- Ho4PS3 (I4/mmm): r²SCAN, with independent particles film k at 365 nm 0.68, optical constant n of the film at a wavelength of 365 nm 2.18